First-principles data

Q: What does r²SCAN give for Co$_{3}$PtMn$_{4}$ (space group Im$\bar{3}$m)?
A: The lowest ω$_{opt}$(Γ) (< 0 if imaginary) is 133.5 1/cm.